- B3Pt (P-6m2): MS-B86bl cell volume V 35.32 Å³, number of formula units Z 1